Simulation summary

[rSCAN] CuRuZrMg (space group No. 99): cell volume V (Z = 1) = 65.93 Å³, volume per atom = 16.48 Å³
[r²SCAN] In2Pd (space group No. 225): cell volume V (Z = 4) = 261.4 Å³
[r2SCAN+rVV10] vanadium oxyphosphate (space group No. 85): cell volume V = 153.0 Å³, number of formula units Z = 2, volume per atom = 10.93 Å³
[DFT-LDA] BiIn4Sb3 (space group No. 215): cell volume V (Z = 1) = 275.9 Å³, volume per atom = 34.49 Å³